Calculated properties

Within r2SCAN, the F interstitial in amorphous Zn20Sn20O60 (at.%) (average over sites, Fermi level at the valence band maximum, referenced to the F2 molecule) (remark: the same calculation in HSE06 failed its lab check; a learned potential made the glass) is found to have a formation energy (charge 0) of -1.32 eV and a formation energy (charge -1) of -1.07 eV.